formula; symmetry; system; method; remark; result; experiment
PtTi4Al5; P4/m; -; PET-OMat-S (machine-learned potential); -; ΔH_f -0.5 eV per atom; -
CuCrSnS4; Imma; (001) surface, ending in Cu over Cr2S4, from the bulk band edges; r2SCAN; -; surface electron affinity (EA) 4.8 eV; -
Zr2SiGeO8; #119; -1% biaxial strain parallel to (110); HSE06; -; theoretical band gap 6.5 eV; -
Ba2CaMoO6; #12; -; HSE06; -; lowest Γ-point phonon frequency excluding acoustic modes (imaginary reported as negative) 26.52 cm⁻¹; -
CoCr(PO4)2; #11; -; r²SCAN+U; -; "elastic stiffness constant C44 67.3 GPa; elastic stiffness constant C55 60.0 GPa; elastic stiffness constant C66 58.7 GPa; elastic stiffness constant C15 0.7 GPa; elastic stiffness constant C25 7.9 GPa; elastic stiffness constant C35 0.4 GPa"; -
χ-WCo3; -; Au-on-Co substitution (Au_Co), substituted fraction x = 1/18; r2SCAN; -; "density of states N(E) averaged over approximately E_F ± 0.4 eV 0.611 states/eV per atom; electron spin polarization in an energy window around E_F -0.34 %; M_tot per cell 11.15 μ_B; largest single-site spin moment (m_max) 1.040 μ_B"; -
KBS2; R-3c; holes; HSE06 + SOC; -; "Seebeck coefficient α for a doping density of 1e+18/cm³ at 900 K 692 uV/K; Seebeck coefficient α for a doping density of 1e+19/cm³ at 900 K 494 uV/K; Seebeck coefficient α for a doping density of 1e+20/cm³ at 900 K 298 uV/K; Seebeck coefficient α for a doping density of 1e+21/cm³ at 900 K 117 uV/K"; -
Bi2MoO6; #64; -; r2SCAN; -; "energy above the ground-state hull 59 meV/atom; cohesive energy 4.71 eV per atom; calculated density 8.41 g/cm³; heat of formation with spin-orbit effects included -1.579 eV per atom"; Bi2MoO6 (γ, Pca21): density 8.26 g/cm³ (observed density)
ordered Sr0.5Ca0.5F2; #65; -; LDA; -; theoretical band gap 6.4 eV; -
BaPtSn3; #107; -; r2SCAN; -; "real part of the dielectric function at 633 nm 1.8; imaginary permittivity ε″ at 633 nm 23"; -
quaternary Heusler MnFeNiGa; F-43m; -; r2SCAN; -; "shear modulus G 63.4 GPa; modulus of elasticity 165 GPa; Poisson ratio 0.30; calculated density 8.16 g/cm³; bulk modulus of elasticity 137 GPa; Ranganathan–Ostoja-Starzewski anisotropy index 5.0"; -
Pd8Si2Sb; C2/m; -; r2SCAN; -; "number of 5p electrons per antimony atom in filled states 3.3; DOS-weighted average of E − E_F over occupied Sb 5p states -4.26 eV"; -
Si6H16O4P2; #2; -; LDA; doubtful: it includes the strain energy of another functional's geometry; ΔH_f -0.6 eV per atom; -
amorphous HfO2; -; Tl on Hf's site, mean over sites; HSE06; "this method failed its lab check; a learned potential made the glass; the carrier often lies away from the defect"; "ε(-/0) − E_v 1.10 eV; E_c − ε(-/0) 4.51 eV"; -
SrAg2InGe; Imm2; -; r2SCAN; -; "abs(C_Q) for In 90.8 MHz; highest In NQR frequency 14.8 MHz; electric field gradient V_zz at Ge 3.69 ×10²¹ V/m²; Ge-site field-gradient asymmetry parameter 0.20; abs(C_Q) for Ge 17.5 MHz; highest Ge NQR frequency 2.91 MHz"; -
K2TlSb; Fm-3m; temperature: 300, bands: hse06, doping: 19; Boltzmann transport at a constant relaxation time (r²SCAN's bands fitted to HSE06's, with spin-orbit coupling); -; "thermoelectric power from the band structure alone for 10¹⁹ electrons/cm³ at room temperature -179 uV/K; conductivity effective mass m*_c for 10¹⁹ cm⁻³ n-type doping at room temperature 0.13 m_e; Fermi surface complexity factor at an electron concentration of 10¹⁹ cm⁻³ and 300 K 4.6; n-type PF_max (300 K, τ = 10 fs) 7.1 μW/(cm K²); (S²σ)_max for electron doping along the highest-PF axis (CRTA, τ = 10 fs, T = 300 K) 7.1 μW/(cm K²); n-type PF_best/PF_worst at room temperature and the optimal doping for the best axis 1.0"; -